We ran DFT (r2SCAN) on monoclinic AgGeF5 [C2/c, no. 15] and found that its formation energy is -2.3 eV per atom.
We ran r2SCAN+rVV10 on zirconium digermanide (010)/tetracalcium trialuminate (100) and found that its smallest cross-interface atomic separation is 2.01 angstrom and its interface dipole Δ is 2.11 eV.
We ran r2SCAN with HSE06 band edges on the point defect Se_S in monoclinic Cu2MgSiSe3S [Cm, no. 8] (growth conditions most conducive to defect formation) and found that its formation energy with the Fermi level at midgap is -0.04 eV.
We ran hybrid DFT (HSE06) on the point defect H_i in monoclinic Li4InAsO6 [C2, no. 5] and found that its transition level ε(+/-) measured from the VBM is 3.74 eV and its transition level ε(+/-) measured down from the CBM is 1.15 eV.